DFT results

1. tetragonal Al2IrMn (space group P4/mmm, #123): r²SCAN maximum atomic magnetic moment μ_max 2.91 μ_B, magnetization 0.57 T, magnitude of the spin polarization at the Fermi level 24 %, lowest energy among non-FM spin configurations, referenced to FM 22 meV per magnetic atom
2. hexagonal InGdO3: r²SCAN (remark: the magnetic order is undecided) maximum atomic magnetic moment μ_max 6.88 μ_B, magnetization 0.38 T, lowest energy among non-FM spin configurations, referenced to FM -3 meV per magnetic atom
3. monoclinic Sn8Fe7NiCu16Se32 (space group Cm, #8): r²SCAN (remark: the magnetic order is undecided) maximum atomic magnetic moment μ_max 3.28 μ_B, magnetization 0.02 T
4. tetragonal SnFe6Ge (space group P4/mmm, #123): r²SCAN maximum atomic magnetic moment μ_max 2.75 μ_B, magnetization 1.74 T, magnitude of the spin polarization at the Fermi level 39 %, lowest energy among non-FM spin configurations, referenced to FM 37 meV per magnetic atom
5. monoclinic Zn2Gd2O5 (space group P2/m, #10): r²SCAN (remark: the magnetic order is undecided) maximum atomic magnetic moment μ_max 6.84 μ_B, magnetization 0.45 T, lowest energy among non-FM spin configurations, referenced to FM -3 meV per magnetic atom
6. hexagonal Mn2Ge (space group P63/mmc, #194): r²SCAN maximum atomic magnetic moment μ_max 3.69 μ_B, magnetization 0.00 T, magnitude of the spin polarization at the Fermi level 0.00 %, lowest energy among non-FM spin configurations, referenced to FM -58 meV per magnetic atom
7. monoclinic BiGeRuO7 (space group P21, #4): r2SCAN+rVV10 maximum atomic magnetic moment μ_max 0.33 μ_B, magnetization 0.00 T, lowest energy among non-FM spin configurations, referenced to FM -10 meV per magnetic atom
8. tetragonal Ga4Cr2Lu (space group I4/mmm, #139): r²SCAN maximum atomic magnetic moment μ_max 3.08 μ_B, magnetization 0.00 T, magnitude of the spin polarization at the Fermi level 0.00 %, lowest energy among non-FM spin configurations, referenced to FM -182 meV per magnetic atom
9. monoclinic V4Zn2O9 (space group C2/c, #15): r2SCAN+U (remark: the magnetic order is undecided) maximum atomic magnetic moment μ_max 1.47 μ_B, magnetization 0.00 T, lowest energy among non-FM spin configurations, referenced to FM -5 meV per magnetic atom
10. Ti4NbO5 (space group P4/mmm): r²SCAN maximum atomic magnetic moment μ_max 0.25 μ_B, magnetization 0.00 T, magnitude of the spin polarization at the Fermi level 0.00 %, lowest energy among non-FM spin configurations, referenced to FM -4.4 meV per magnetic atom
11. monoclinic NiZnP2O7 (space group P21/c, #14): r2SCAN+U maximum atomic magnetic moment μ_max 1.74 μ_B, magnetization 0.00 T, lowest energy among non-FM spin configurations, referenced to FM -1 meV per magnetic atom
12. trigonal Pt2Ni (space group P-3m1, #164): r²SCAN maximum atomic magnetic moment μ_max 1.17 μ_B, magnetization 0.00 T, magnitude of the spin polarization at the Fermi level 0.00 %, lowest energy among non-FM spin configurations, referenced to FM -14 meV per magnetic atom
13. rhombohedral Bi12Rh3V (space group R-3, #148): r2SCAN+rVV10 maximum atomic magnetic moment μ_max 2.15 μ_B, magnetization 0.00 T, magnitude of the spin polarization at the Fermi level 0.00 %, lowest energy among non-FM spin configurations, referenced to FM -18 meV per magnetic atom
14. tetragonal V2AcLi2O6 (space group I4/mmm, #139): r²SCAN maximum atomic magnetic moment μ_max 0.78 μ_B, magnetization 0.00 T, magnitude of the spin polarization at the Fermi level 0.00 %, lowest energy among non-FM spin configurations, referenced to FM -24 meV per magnetic atom
15. SrV2O5 (space group Pmmn): r2SCAN+U maximum atomic magnetic moment μ_max 0.71 μ_B, magnetization 0.00 T, lowest energy among non-FM spin configurations, referenced to FM -16 meV per magnetic atom
16. tetragonal Al3Pd2Fe (space group P4/mmm, #123): r²SCAN maximum atomic magnetic moment μ_max 1.56 μ_B, magnetization 0.00 T, magnitude of the spin polarization at the Fermi level 0.00 %, lowest energy among non-FM spin configurations, referenced to FM -204.5 meV per magnetic atom